With WC, we obtain for Al4NiSi [P4/mmm] a density of states within about 0.2 eV of the Fermi energy of 0.337 states/eV per atom.

Calculations on Al3Ru2La3 [C2/m] with PET-OMat-S (machine-learned potential) (remark: without LO-TO splitting) yield a highest optical phonon frequency at Γ of 329 cm⁻¹.

With r2SCAN+rVV10 with HSE06 band edges, we obtain for the Pbam Ti9Se2 (010)/Pm-3m KHgF3 (100) interface (remark: this method failed a lab check: a barrier's change between two metals on one substrate) an n-type Schottky barrier height of 0.166 eV and a p-type Schottky barrier height of 2.00 eV.

Calculations on NaBO2 [R-3c] with r²SCAN yield a conduction-band Fröhlich electron–phonon coupling constant of 3.69, an e⁻ polaron binding energy of 191 meV, a polaron-renormalized electron effective mass of 1.3 m0, a Fröhlich polaron coupling constant for holes of 7.03 and an average ħω_LO of 49 meV.

With r2SCAN+U, we obtain for FeAs3O9 [Cc] (at 600 K) a 50% quantile of the κL-weighted phonon frequency distribution of 42 cm⁻¹ and a 90% quantile of the κL-weighted phonon frequency distribution of 164 cm⁻¹.

With r²SCAN, we obtain for Pt4Rh3Ru2 [C2/m] a D(EF) with spin-orbit interaction of 1.18 per eV per atom and a cohesive energy with SOC of 5.43 eV per atom.

With r²SCAN, we obtain for InSc6As2Se3 [C2/m] a plasma frequency ωp of 3.05 eV, an RMS Fermi velocity of 4.77 ×10⁵ m/s, a ρλ of 26.1 ×10⁻¹⁶ Ω m², a smallest intraband plasma frequency of 2.83 eV, a maximum Drude plasma frequency of 3.20 eV and a best-axis ρλ of 23.8 ×10⁻¹⁶ Ω m².

Calculations on LaTlSiSe4 [P21] with r2SCAN+rVV10 shifted to the HSE06 gap yield a long-wavelength limit of the optical refractive index n∞ of 2.58, an ε∞ of 6.65, a real part of the complex refractive index at 589 nm of 2.77, a Δn(λ → ∞) of 0.055, a birefringence (λ = 589 nm) of 0.061 and an Abbe's number of 11.

With PBEsol, we obtain for Li_{Mg} (8-fold site) in Au3Mg5 [P63/mcm] (1 in 20) an energy of substitution of 0.0 eV.

Calculations on glassy silicon tellurium oxide (Si0.29Te0.71O2) with r²SCAN (remark: a learned potential made the glass) yield a static relative permittivity of 15.215.

With r²SCAN, we obtain for VNi2Pt [I4/mmm] a σ_abs/V for a small spherical nanoparticle in water at λ = 400–700 nm of 7.2 μm²/μm³ and a σ_abs/V for a small spherical nanoparticle in water at λ = 700–1350 nm of 2.6 μm²/μm³.

Calculations on Pt4Ni3V2 [C2/m] with r²SCAN (remark: metallic, and in good metals electrons carry most of the heat) yield a K/G of 2.39, a longitudinal sound velocity of 5.19 km/s, a transverse speed of sound of 2.69 km/s, an average sound velocity of 3.01 km/s, a θD of 380 K and a κph,min of 1.1 W/mK.

Calculations on PbCoRuO6 [P312] (-0.75% uniaxial strain along [0001]) with r²SCAN yield a net magnetic moment μ of 0.1 μB per atom.

Calculations on TcMnO4Cl [C2/m] with r2SCAN+U yield an E_hull of 9 meV per atom and a mass density of 3.22 g cm⁻³.

Calculations on F [R-3m] (at 2 GPa) with r2SCAN+D3(BJ) (remark: doubtful: two programs disagree under rVV10) yield an average volume per atom of 12 Å3/atom.

With r2SCAN+U, we obtain for MnBi2F12 [P1] (at 300 K) a grain-interior phonon thermal conductivity parallel to a at 100 nm grain size of 0.90 W/mK, a κL along b in a single 100 nm grain of 0.53 W/mK and a lattice contribution to the thermal conductivity along c within one grain of size 100 nm of 0.78 W/mK.